DFT results

Compound; Symmetry; Method; Calculated spin-resolved band gap (one channel) [eV]
Sr5BiNi2O10; I4/mmm; HSE06; 2.13